First-principles data

According to r2SCAN+rVV10, rhombohedral CePa<sub>3</sub>Se<sub>8</sub> [#166] has a plasma frequency ω<sub>p</sub> of 0.79 eV, a v<sub>F</sub>,rms of 1.23 ×10⁵ m/s, a λ × ρ<sub>0</sub> of 116 ×10⁻¹⁶ Ω m², a smallest intraband plasma frequency of 0.28 eV, a largest principal plasma frequency of 0.95 eV and a resistivity scaling figure of merit ρλ for the best axis of 82.4 ×10⁻¹⁶ Ω m². According to r2SCAN+rVV10, Ga<sub>2</sub>O<sub>3</sub>-ZnO-In<sub>2</sub>O<sub>3</sub> glass (molar ratio 28.1:56.1:15.8) (remark: a learned potential made the glass) has a dielectric constant (electronic part) of 3.95 and a static dielectric constant ε<sub>0</sub> of 14.1. According to r2SCAN, cubic TiFeRhAl [#216] has a stiffness matrix element C<sub>11</sub> of 395 GPa, a stiffness matrix element C<sub>12</sub> of 121 GPa and a stiffness matrix element C<sub>44</sub> of 133 GPa. At the r2SCAN level, Na3LiTeO5 [P-1] shows a number of 5s electrons per tellurium atom in filled states of 0.7, a VBM-referenced center of mass of the occupied Te 5s partial DOS of -8.74 eV, a number of 5p electrons per tellurium atom in filled states of 1.3, a VBM-referenced center of mass of the occupied Te 5p partial DOS of -4.67 eV, a number of 2p electrons per oxygen atom in filled states of 5.2 and a VBM-referenced center of mass of the occupied O 2p partial DOS of -1.72 eV. At the PBEsol level, monoclinic Sr<sub>6</sub>Te<sub>2</sub>S<sub>3</sub>Se [#5] shows a low-frequency dielectric constant of 13.1. At the r2SCAN level, cubic ZrRuIrIn [#216] shows an absorptive part of the interband relative permittivity at 3 eV of 23 and an absorptive part of the interband relative permittivity at 5 eV of 12. According to PBEsol, orthorhombic Cd<sub>2</sub>Mg<sub>3</sub>S<sub>3</sub>Se<sub>2</sub> [#44] has a lowest optical-branch frequency at the BZ center (negative for an imaginary mode) of 37.29 cm-1. At the r2SCAN level, rhombohedral Ba<sub>2</sub>Mg<sub>5</sub>Zn<sub>12</sub> [#166] shows a ρ × λ (worst axis) of 26.5 ×10⁻¹⁶ Ω m². At the r2SCAN+rVV10 level, the (100) surface plane of orthorhombic Sr<sub>3</sub>In<sub>2</sub>P<sub>4</sub> [#58] (top layer half a layer of Sr, then In, from the bulk band edges) shows a surface ionization potential of 3.45 eV. According to r2SCAN, orthorhombic La<sub>3</sub>Ag<sub>2</sub>Ga<sub>3</sub> [#63] has a number of 4s electrons per gallium atom in filled states of 1.2, an occupied Ga 4s band centre relative to E<sub>F</sub> of -6.07 eV, a number of 4p electrons per gallium atom in filled states of 2.3 and an occupied Ga 4p band centre relative to E<sub>F</sub> of -1.62 eV. At the rigid-ion Morse (force field) level, monoclinic Sr<sub>2</sub>ZrTiO<sub>6</sub> [#12] shows a lowest optical-branch frequency at the BZ center (negative for an imaginary mode) of 20.24 cm-1. At the r2SCAN+U level, monoclinic La<sub>3</sub>Al<sub>2</sub>TiO<sub>9</sub> [#12] shows an effective mass of electrons of 0.62 m_e. At the r2SCAN with HSE06 band edges level, the Li self-interstitial in beta-Li<sub>3</sub>TaO<sub>4</sub> shows a no. of unpaired electrons for defect charge +1 of 0.00, a no. of unpaired electrons for defect charge 0 of 1 and a no. of unpaired electrons for defect charge -1 of 0.00. At the r2SCAN level, hexagonal Pd<sub>6</sub>GeAs<sub>2</sub> [#189] shows a number of 4d electrons per palladium atom in filled states of 9.2, an occupied Pd 4d band centre relative to E<sub>F</sub> of -3.51 eV, a number of 4s electrons per germanium atom in filled states of 1.4, an occupied Ge 4s band centre relative to E<sub>F</sub> of -10.04 eV, a number of 4p electrons per germanium atom in filled states of 2.8 and an occupied Ge 4p band centre relative to E<sub>F</sub> of -4.79 eV. At the r2SCAN level, orthorhombic Ni<sub>12</sub>GeB<sub>5</sub> [#71] shows a NN B–B separation of 1.78 Å, a distance between the nearest nickel and boron atoms of 1.98 Å and a distance between the nearest nickel and germanium atoms of 2.38 Å. According to r2SCAN, orthorhombic WPt<sub>2</sub> [#63] has a K<sub>0</sub> of 314 GPa.